DFT results

Within DFT (r2SCAN), ZnRuSr2O6 in C2/m is found to have a magnetic moment of 2.0 μB/formula unit. Within r²SCAN+rVV10, NpTl3Sb3S8 in R-3m is found to have a net moment per formula unit of 0.00 μB.